First-principles data

Calculations on F9 Mo1 O1 Sb1 [P2<sub>1</sub>/c, no. 14] with r²SCAN+rVV10 yield a vibrational entropy at 50 K of 44 J/(mol K), a vibrational entropy at 100 K of 109 J/(mol K), a vibrational entropy at 200 K of 223 J/(mol K), a vibrational entropy at 298 K of 310 J/(mol K), a vibrational entropy at 600 K of 491 J/(mol K) and a vibrational entropy at 1000 K of 637 J/(mol K).

Calculations on Al3 Ni1 Pt1 Rh1 [P4mm, no. 99] with PET-OMAD-S (machine-learned potential) yield a lowest zone-center optical phonon frequency (negative if imaginary) of 79.18 cm^-1, an isotropically averaged linear thermal expansion coefficient (TEC) at 300 K of 12.95 ppm/K, a Grüneisen coefficient at a temperature of 300 K of 2.385, a Cp (300 K) of 139.74 J/(mol K) and a 298.15 K entropy of 177.54 J/(mol K).

With r²SCAN, we obtain for Hf4 N4 Zr1 [I4/m, no. 87] an energy above the ground-state hull of 46 meV/atom, a cohesive energy of 7.31 eV per atom, a density of states at the Fermi energy of 0.42 per eV per atom, a band-structure Sommerfeld coefficient γ<sub>band</sub> of 8.82 mJ/(mol K²), a D<sub>calc</sub> of 12.24 g/cm³ and a spin-orbit-corrected formation energy per atom of -1.721 eV per atom.

With r²SCAN, we obtain for Ga3 Rh4 Y2 Zn1 [P-4m2, no. 115] an energy above the ground-state hull of 20 meV/atom, a cohesive energy of 4.82 eV per atom, a density of states at the Fermi energy of 0.44 per eV per atom, a band-structure Sommerfeld coefficient γ<sub>band</sub> of 10.4 mJ/(mol K²) and a D<sub>calc</sub> of 8.13 g/cm³.

With r²SCAN, we obtain for O16 Sn7 Ti1 [Immm, no. 71] a vibrational entropy at 50 K of 19 J/(mol K), a vibrational entropy at 100 K of 89 J/(mol K), a vibrational entropy at 200 K of 262 J/(mol K), a vibrational entropy at 298 K of 418 J/(mol K), a vibrational entropy at 600 K of 770 J/(mol K) and a vibrational entropy at 1000 K of 1061 J/(mol K).

With r²SCAN, we obtain for InRh3Te5 [P2/m] an energy above the ground-state hull of 0.0 meV/atom, a cohesive energy of 3.82 eV per atom, a density of states at the Fermi energy of 0.39 per eV per atom, a band-structure Sommerfeld coefficient γ<sub>band</sub> of 8.28 mJ/(mol K²), a D<sub>calc</sub> of 8.32 g/cm³ and a spin-orbit-corrected formation energy per atom of -0.474 eV per atom.

With r²SCAN, we obtain for Ga1 Ir1 Ru1 Zr1 [F-43m, no. 216] an isochoric heat capacity C<sub>V</sub> at T = 50 K of 23.6 J/(mol K), an isochoric heat capacity C<sub>V</sub> at T = 100 K of 62.0 J/(mol K), an isochoric heat capacity C<sub>V</sub> at T = 200 K of 87.6 J/(mol K), an isochoric heat capacity C<sub>V</sub> at T = 298 K of 94.0 J/(mol K), an isochoric heat capacity C<sub>V</sub> at T = 600 K of 98.4 J/(mol K) and an isochoric heat capacity C<sub>V</sub> at T = 1000 K of 99.2 J/(mol K).

With r²SCAN, we obtain for C5 Sc8 [C2/m, no. 12] an energy above the ground-state hull of 60 meV/atom, a cohesive energy of 5.96 eV per atom, a density of states at the Fermi energy of 0.35 per eV per atom, a band-structure Sommerfeld coefficient γ<sub>band</sub> of 10.8 mJ/(mol K²) and a D<sub>calc</sub> of 3.29 g/cm³.

With r²SCAN, we obtain for YPtAuGa2 [P4/nmm] an energy above the ground-state hull of 11 meV/atom, a cohesive energy of 4.65 eV per atom, a density of states at the Fermi energy of 0.45 per eV per atom, a band-structure Sommerfeld coefficient γ<sub>band</sub> of 5.35 mJ/(mol K²), a D<sub>calc</sub> of 10.83 g/cm³ and a spin-orbit-corrected formation energy per atom of -0.875 eV per atom.

Calculations on Al8 Fe1 Rh2 (001) [Immm, no. 71] (d<sub>slab</sub> = 5.3 Å) with PBEsol+DMFT (remark: not the ground state) yield a γ of 12.75 mJ/(mol K²).

Calculations on Al1 Fe1 Ga1 [I4mm, no. 107] with r²SCAN yield an energy above the ground-state hull of 68 meV/atom, a cohesive energy of 3.82 eV per atom, a density of states at the Fermi energy of 0.03 per eV per atom, a band-structure Sommerfeld coefficient γ<sub>band</sub> of 0.24 mJ/(mol K²) and a D<sub>calc</sub> of 6.53 g/cm³.

With PBEsol+DMFT, we obtain for Co2PdSe4 [P-1] (C2/m order) a γ of 13.608 mJ/(mol K²).

With PBEsol+DMFT, we obtain for Co1 Ni1 P4 W2 [P-3m1, no. 164] a γ of 7.760 mJ/(mol K²).

With r²SCAN, we obtain for Au1 Pt1 Rh1 Zn3 Zr3 [P-6, no. 174] an energy above the ground-state hull of 4 meV/atom, a cohesive energy of 4.73 eV per atom, a density of states at the Fermi energy of 0.49 per eV per atom, a band-structure Sommerfeld coefficient γ<sub>band</sub> of 10.44 mJ/(mol K²), a D<sub>calc</sub> of 10.23 g/cm³ and a spin-orbit-corrected formation energy per atom of -0.740 eV per atom.

Calculations on Mn1 Si1 Ta4 [P4/mcc, no. 124] with r²SCAN yield an energy above the ground-state hull of 92 meV/atom, a cohesive energy of 6.89 eV per atom, a density of states at the Fermi energy of 0.79 per eV per atom, a band-structure Sommerfeld coefficient γ<sub>band</sub> of 11.10 mJ/(mol K²), a D<sub>calc</sub> of 13.76 g/cm³ and a spin-orbit-corrected formation energy per atom of -0.284 eV per atom.

Calculations on non-crystalline Mo<sub>3</sub>B<sub>2</sub> with r²SCAN (remark: a learned potential made the glass) yield a S<sub>vib</sub>(300 K) of 2.65 k_B per atom and an energy of zero-point motion of 60.0 meV/atom.